Task: estimate the r2SCAN result for RhCu₂Zn₄ in Cmmm, orthorhombic.
Answer: unit cell volume 195.7 Å³ and number of atoms in the cell 14

Q: What does r2SCAN give for Pr₂Hf₂O₅S₂ in I4/mmm, tetragonal?
A: The volume of the unit cell is 385.0 Å³ and the number of formula units Z is 2.

Q: What does PET-OMAD-S (machine-learned potential) give for beta-cristobalite SiO₂ in I4̄2d, tetragonal?
A: The unit-cell volume is 183.0 Å³ and the number of atoms in the cell is 12.

Q: What does PBEsol give for LaB₆ in Pm3̄m, cubic?
A: The unit cell volume is 70.47 Å³, the number of atoms in the cell is 7 and the volume per atom is 10.07 Å³.

Q: What does r2SCAN give for TaO(AsO₄) in Pnma, orthorhombic?
A: The volume of the unit cell (28 atoms) is 441.6 Å³ and the volume per atom is 15.77 Å³.

Task: estimate the r²SCAN+rVV10 result for CuHgCl3 in P21/m.
Answer: volume of the unit cell 240.3 Å³ and number of atoms in the cell 10

Q: What does PET-OMat-S (machine-learned potential) give for RhNi₆Ag in P4/mmm, tetragonal?
A: The cell volume (8 atoms) is 96.77 Å³.

Q: What does SevenNet-0 (machine-learned potential) give for Ag₃TeSe₃F in R3m, rhombohedral?
A: The volume of the unit cell (hexagonal axes) is 644.8 Å³, the number of formula units Z is 3 and the volume per atom is 26.87 Å³.